Calculated properties

At the HSE06 hybrid DFT level, a missing O atom (Va$_\text{O}$) in calcium metavanadate (CaV$_{2}$O$_{6}$) (C2/m, No. 12) (Wyck. 4i, x/a = 0.09, y/b = 0, z/c = 0.73) (remark: further charges may be stable) shows a (+2/+1) charge transition level above the VBM of 1.93 eV and a (+2/+1) charge transition level below the CBM of 2.57 eV.